Q: What does r2SCAN+rVV10 give for ScU₃Sb₅ (space group P6₃/mcm)?
A: The field gradient Vzz (Sc) is -0.63 ×10²¹ V/m², the field gradient's asymmetry (Sc) is 0.00, the quadrupole coupling size (Sc) is 3.35 MHz and the highest NQR line (Sc) is 0.717 MHz.

Task: estimate the r2SCAN meta-GGA result for In₃Cu₃Ba (space group Pmmn).
Answer: field gradient Vzz (Ba) -1.01 ×10²¹ V/m², field gradient's asymmetry (Ba) 0.09, quadrupole coupling size (Ba) 5.77 MHz and highest NQR line (Ba) 2.89 MHz

Task: estimate the r2SCAN meta-GGA result for Bi₂In₁₅Ba₂ (space group R-3m).
Answer: field gradient Vzz (Ba) -0.69 ×10²¹ V/m², field gradient's asymmetry (Ba) 0.00, quadrupole coupling size (Ba) 3.95 MHz, highest NQR line (Ba) 1.97 MHz, field gradient Vzz (Bi) -47.7 ×10²¹ V/m² and field gradient's asymmetry (Bi) 0.00

Task: estimate the r2SCAN meta-GGA result for NiCu3Ga2 (space group C2/m).
Answer: field gradient Vzz (Ni) 2.34 ×10²¹ V/m², field gradient's asymmetry (Ni) 0.66, quadrupole coupling size (Ni) 9.15 MHz and highest NQR line (Ni) 4.90 MHz

Task: estimate the r2SCAN meta-GGA result for AgRaO₂ (space group P4/mmm).
Answer: field gradient Vzz (Ag) 11.8 ×10²¹ V/m², field gradient's asymmetry (Ag) 0.00, field gradient Vzz (Ra) -28.1 ×10²¹ V/m², field gradient's asymmetry (Ra) 0.00, field gradient Vzz (O) 17.3 ×10²¹ V/m² and field gradient's asymmetry (O) 0.21

Task: estimate the r2SCAN meta-GGA result for GaNaFr₂F₆ (space group R-3m).
Answer: field gradient Vzz (Na) -0.103 ×10²¹ V/m², field gradient's asymmetry (Na) 0.00, quadrupole coupling size (Na) 0.258 MHz and highest NQR line (Na) 0.129 MHz

Q: What does r2SCAN+U give for TiAl₂MnO₆ (space group R3)?
A: The field gradient Vzz (Mn) is 5.23 ×10²¹ V/m², the field gradient's asymmetry (Mn) is 0.00, the quadrupole coupling size (Mn) is 41.7 MHz, the highest NQR line (Mn) is 12.5 MHz, the field gradient Vzz (Ti) is 3.69 ×10²¹ V/m² and the field gradient's asymmetry (Ti) is 0.00.

Task: estimate the r2SCAN meta-GGA result for Sn₂Al₄La₃ (space group P-62m).
Answer: field gradient Vzz (La) 7.65 ×10²¹ V/m², field gradient's asymmetry (La) 0.37, quadrupole coupling size (La) 38.1 MHz, highest NQR line (La) 8.05 MHz, field gradient Vzz (Sn) -17.9 ×10²¹ V/m² and field gradient's asymmetry (Sn) 0.00

Task: estimate the r2SCAN+U result for Li2YNpF8 (space group I-4).
Answer: field gradient Vzz (Y) -2.41 ×10²¹ V/m² and field gradient's asymmetry (Y) 0.36

Q: What does r2SCAN meta-GGA give for YLi₃Se₃ (space group R-3)?
A: The field gradient Vzz (Li) is -0.03 ×10²¹ V/m², the field gradient's asymmetry (Li) is 0.47, the quadrupole coupling size (Li) is 0.029 MHz, the highest NQR line (Li) is 0.015 MHz, the field gradient Vzz (Y) is -0.68 ×10²¹ V/m² and the field gradient's asymmetry (Y) is 0.00.

Q: What does r2SCAN meta-GGA give for Ga₂InIr₅Y₂ (space group P4/mbm)?
A: The field gradient Vzz (Y) is -3.63 ×10²¹ V/m², the field gradient's asymmetry (Y) is 0.05, the field gradient Vzz (In) is 1.07 ×10²¹ V/m², the field gradient's asymmetry (In) is 0.00, the quadrupole coupling size (In) is 20.0 MHz and the highest NQR line (In) is 3.33 MHz.

Q: What does r2SCAN meta-GGA give for CaAg2Sn (space group Pmmn)?
A: The field gradient Vzz (Ca) is -0.71 ×10²¹ V/m², the field gradient's asymmetry (Ca) is 0.97, the quadrupole coupling size (Ca) is 0.701 MHz, the highest NQR line (Ca) is 0.135 MHz, the field gradient Vzz (Ag) is 10.7 ×10²¹ V/m² and the field gradient's asymmetry (Ag) is 0.16.

Task: estimate the r2SCAN meta-GGA result for YTi2Al5 (space group I4/mmm).
Answer: field gradient Vzz (Y) 2.42 ×10²¹ V/m², field gradient's asymmetry (Y) 0.00, field gradient Vzz (Ti) 1.97 ×10²¹ V/m², field gradient's asymmetry (Ti) 0.00, quadrupole coupling size (Ti) 11.8 MHz and highest NQR line (Ti) 2.52 MHz

Q: What does r2SCAN+rVV10 give for HgTl₂GeTe₄ (space group I-42m)?
A: The field gradient Vzz (Tl) is -8.05 ×10²¹ V/m², the field gradient Vzz (Ge) is 0.26 ×10²¹ V/m², the field gradient's asymmetry (Ge) is 0.00, the quadrupole coupling size (Ge) is 1.21 MHz and the highest NQR line (Ge) is 0.202 MHz.

Task: estimate the r2SCAN meta-GGA result for Ag₂PdLa₅ (space group Pbam).
Answer: field gradient Vzz (Pd) 19.4 ×10²¹ V/m², field gradient's asymmetry (Pd) 0.23, quadrupole coupling size (Pd) 309 MHz, highest NQR line (Pd) 91.8 MHz, field gradient Vzz (Ag) 6.04 ×10²¹ V/m² and field gradient's asymmetry (Ag) 0.01

Task: estimate the r2SCAN+U result for Cu₂CeNaF₈ (space group I422).
Answer: field gradient Vzz (Na) 0.198 ×10²¹ V/m², field gradient's asymmetry (Na) 0.22, quadrupole coupling size (Na) 0.497 MHz, highest NQR line (Na) 0.251 MHz, field gradient Vzz (Cu) -13.1 ×10²¹ V/m² and field gradient's asymmetry (Cu) 0.03

Q: What does r2SCAN meta-GGA give for ZnIrLa₃ (space group Fmmm)?
A: The field gradient Vzz (Zn) is 0.87 ×10²¹ V/m², the field gradient's asymmetry (Zn) is 0.57, the quadrupole coupling size (Zn) is 2.55 MHz and the highest NQR line (Zn) is 0.726 MHz.

Q: What does r2SCAN meta-GGA give for Zn₂CoLa₆ (space group P-62m)?
A: The field gradient Vzz (Co) is 5.71 ×10²¹ V/m², the field gradient's asymmetry (Co) is 0.00, the quadrupole coupling size (Co) is 58.0 MHz, the highest NQR line (Co) is 12.4 MHz, the field gradient Vzz (Zn) is 3.67 ×10²¹ V/m² and the field gradient's asymmetry (Zn) is 0.00.

Q: What does r2SCAN meta-GGA give for InAuZr₆ (space group P4/mmm)?
A: The field gradient Vzz (In) is -0.76 ×10²¹ V/m², the field gradient's asymmetry (In) is 0.00, the quadrupole coupling size (In) is 14.2 MHz and the highest NQR line (In) is 2.36 MHz.

Q: What does r2SCAN+U give for MoCrF₅ (space group P2₁/c)?
A: The field gradient Vzz (Cr) is -5.26 ×10²¹ V/m², the field gradient's asymmetry (Cr) is 0.21, the quadrupole coupling size (Cr) is 19.1 MHz, the highest NQR line (Cr) is 9.60 MHz, the field gradient Vzz (Mo) is -4.71 ×10²¹ V/m² and the field gradient's asymmetry (Mo) is 0.35.

Q: What does r2SCAN meta-GGA give for LaY2Mg3RhIr2 (space group Amm2)?
A: The field gradient Vzz (La) is -2.25 ×10²¹ V/m², the quadrupole coupling size (La) is 11.2 MHz, the highest NQR line (La) is 2.35 MHz, the field gradient Vzz (Y) is 3.48 ×10²¹ V/m² and the field gradient's asymmetry (Y) is 0.80.

Q: What does r2SCAN meta-GGA give for GaPt₅Ni₂Y₂ (space group P4/mbm)?
A: The field gradient Vzz (Ga) is -2.05 ×10²¹ V/m², the field gradient's asymmetry (Ga) is 0.00, the quadrupole coupling size (Ga) is 8.46 MHz and the highest NQR line (Ga) is 4.23 MHz.

Task: estimate the r2SCAN+rVV10 result for (N2H6)(H2PO4)2 (space group P21/c).
Answer: field gradient Vzz (N) 8.59 ×10²¹ V/m², field gradient's asymmetry (N) 0.09, quadrupole coupling size (N) 4.24 MHz, highest NQR line (N) 3.28 MHz, field gradient Vzz (P) 3.23 ×10²¹ V/m² and field gradient's asymmetry (P) 0.93

Task: estimate the r2SCAN meta-GGA result for Ir₄RuNb₅ (space group P4/mmm).
Answer: field gradient Vzz (Ru) 8.63 ×10²¹ V/m², field gradient's asymmetry (Ru) 0.00, quadrupole coupling size (Ru) 96.0 MHz and highest NQR line (Ru) 28.8 MHz